First-principles data

DFT-r2SCAN predicts that olivine-type lithium magnesium phosphate has an rms vibrational amplitude of P in the a direction at 298 K of 0.063 Å, an rms displacement u_rms of P along [010] at T = 298 K of 0.065 Å, a root mean square atomic displacement (P, ∥ c, 298 K) of 0.059 Å, an rms vibrational amplitude of O in the a direction at 298 K of 0.081 Å, an rms displacement u_rms of O along [010] at T = 298 K of 0.082 Å and a root mean square atomic displacement (O, ∥ c, 298 K) of 0.075 Å.
DFT-HSE06 predicts that migration of the La interstitial in zirconium dioxide (monoclinic, 3+ charge state) (remark: this method missed its lab check) has a migration energy barrier in the [1 -1 0] direction of 2.18 eV.
DFT-r2SCAN predicts that tetragonal GaAl6BN8 (P-4m2) (+1% biaxial strain in the (001) plane) has a strain-induced change in total energy of 1.881 meV atom⁻¹ and a ⟨σ∥⟩ (tension positive) of 3.202 GPa.
DFT-r2SCAN predicts that trigonal InAl3Sb3As (P3m1) (+2% biaxial strain in the (11-20) plane, other dimensions held) has a mean NN distance of 2.653 Å, a shortest Sb–X distance (X in the first shell) of 2.690 Å and a largest Sb–ligand distance in the first coordination shell of 2.873 Å.
r2SCAN+SOC gives tetragonal Zr2MnIr3Si4 (P-4m2) a MAE density of -2.62 MJ/m³ and a MAE of -2.6 meV per magnetic atom.
DFT-r2SCAN predicts that tetragonal ZrCuP (I4/mmm) has a real dielectric function ε1(633 nm) of 5.6 and an absorptive part ε2 of the complex permittivity for 633 nm light of 17.
DFT-r2SCAN predicts that the (100) surface of TmCoGa5 (P4/mmm) (ending in half a plane of Ga over TmCoGa2) has a vacuum work function of 4.45 eV.
DFT-r2SCAN predicts that hexagonal aluminum iodate (P6_3) (at 600 K) has a median free path of the heat carriers of 14 nm, a median heat-carrier speed of 2.3 km/s and a median heat-carrier lifetime of 5.4 ps.